Calculated properties

amorphous ScTaO4/4H-SiC heterojunction by r2SCAN (remark: a learned potential made the glass) → insulator mass density ρ 5.611 g/cm³, relative permittivity of the insulating film at optical frequencies 3.879
amorphous Si0.9Al0.1O1.95/4H-SiC heterojunction by r2SCAN (remark: a learned potential made the glass) → insulator mass density ρ 2.259 g/cm³, relative permittivity of the insulating film at optical frequencies 2.162
amorphous Mg0.7Er0.3O1.15/GaN heterojunction by r2SCAN (remark: a learned potential made the glass) → insulator mass density ρ 5.271 g/cm³, relative permittivity of the insulating film at optical frequencies 3.252
amorphous ErYO3/4H-SiC heterojunction by r2SCAN (remark: a learned potential made the glass) → insulator mass density ρ 6.784 g/cm³, relative permittivity of the insulating film at optical frequencies 3.763